Calculated properties

When PmCu₃(101̄0) surface [P6₃/mmc] is calculated with r2SCAN, the *H₂O adsorption energy ΔE from r2SCAN is -0.89 eV, the *NH₃ adsorption energy ΔE from r2SCAN is -0.92 eV and the adsorption energy of H₂O relative to that of NH₃ at the r²SCAN level is 0.023 eV.